Calculated properties

BiTaO4 (space group Pnna)
functional: RPBE
unit-cell volume (Z = 4): 356.6 Å³
volume per atom: 14.86 Å³